Calculated properties

When SrP₃ (space group C2/m) (at a pressure of 1 GPa) is calculated with DFT (r2SCAN), the longest Sr bond length in the first coordination shell is 3.466 Å and the volumetric change is -1.870 %.
We ran DFT (r2SCAN) on Al₃Cu₂CoCa₃Sr₃ (space group Cm) (at a pressure of 0.5 GPa) and found that its longest Sr bond length in the first coordination shell is 3.369 Å and its volumetric change is -2.103 %.